Simulation summary

Ga1 Mo1 O2 in No. 13 | r2SCAN | density 7.13 g/cm3 | energy relative to the most stable decomposition products 270 meV atom⁻¹ | cohesive energy 4.98 eV/atom | density of states at the Fermi level 0.19 per eV per atom
ZrWS4 in P-6m2 | r²SCAN+D3(BJ) | density 5.632 g/cm3 | average nearest-neighbor distance 2.487 angstrom | lattice constant a 3.353 angstrom | unit-cell parameter c 12.22 angstrom | ⟨d_NN⟩ (Zr site, 6-fold coordination) 2.525 angstrom
amorphous Te86Ag14 | r²SCAN+rVV10 (remark: a learned potential made the glass) | density 6.333 g/cm3 | modulus of elasticity 25.252 GPa | mean coordination number 3.153 | bond length averaged over all bonds 2.884 angstrom | formation energy per atom (E_form) 0.088 eV/atom
As1 Au3 S2 Se1 in No. 8 | r²SCAN+rVV10 | density 8.547 g/cm3 | average nearest-neighbor distance 2.337 angstrom | lattice constant a 7.149 angstrom | b-axis lattice constant 11.21 angstrom | unit-cell parameter c 4.851 angstrom | β (conventional cell) 126.1 deg
La6Mg22Al in Fm-3m | r2SCAN | density 3.03 g/cm3
Cr2 F1 O4 in No. 15 | r2SCAN | density 3.48 g/cm3 | energy relative to the most stable decomposition products 4 meV atom⁻¹ | cohesive energy 4.93 eV/atom
Ge7 O16 Ti1 in No. 65 | r2SCAN | density 5.94 g/cm3 | energy relative to the most stable decomposition products 15 meV atom⁻¹ | cohesive energy 5.21 eV/atom
Fe3 Ga1 O9 Sc2 in No. 165 | r²SCAN+U | density 4.80 g/cm3 | energy relative to the most stable decomposition products 65 meV atom⁻¹
Cl4 Gd2 S1 in No. 15 | r²SCAN+rVV10 | density 4.95 g/cm3 | energy relative to the most stable decomposition products -1 meV atom⁻¹ | cohesive energy 5.04 eV/atom
amorphous S31Ge30Se26As13 | r²SCAN+rVV10 (remark: a learned potential made the glass) | density 3.747 g/cm3 | modulus of elasticity 21.799 GPa | mean coordination number 2.707 | bond length averaged over all bonds 2.338 angstrom | formation energy per atom (E_form) -0.178 eV/atom
H1 S1 Y1 in No. 187 | PBEsol | density 4.636 g/cm3 | average nearest-neighbor distance 2.365 angstrom | lattice constant a 3.702 angstrom | unit-cell parameter c 3.680 angstrom | ⟨d_NN⟩ (Y site, 3-fold coordination) 2.138 angstrom
amorphous ZrO2-Y2O3 (molar ratio 81.7:18.3) | r²SCAN+rVV10 (remark: a learned potential made the glass) | density 5.394 g/cm3 | modulus of elasticity 121.183 GPa | mean cation coordination number 6.454 | bond length averaged over all bonds 2.187 angstrom | formation energy per atom (E_form) -3.719 eV/atom